{"formula": "PbGe3Te4", "sg": "Pm, No. 6", "xc": "PBEsol", "energy relative to the ordered R3m structure [meV/atom]": -22.61}